* Ba₃Al₂N₄ (space group Pnna, No. 52), (011) surface, terminated by a half layer of N over a half layer of Al, a half layer of N and Ba: r2SCAN meta-GGA outward relaxation of surface N atoms relative to the slab center -0.42 Å
* ZnAl4As4Se (space group R3m), (11-20) surface, 8.0 Å film: r2SCAN meta-GGA surface ionization potential 5.67 eV
* HfTa₄WAs₆ (space group P3m1, No. 156): r2SCAN meta-GGA bulk modulus B0 178 GPa
* Nb₂O₃F₃ (space group I2₁3, No. 199): DFT (PBEsol) ΔEf -2.93 eV per atom